Simulation summary

Q: What does PET-MAD-S 1.6 (machine-learned potential) give for Al6Ga3ZrHf2 in #69 (under biaxial strain of +1.6% in the (001) plane)?
A: The lowest optical phonon frequency at Γ (imaginary shown as negative) is 66.08 cm-1.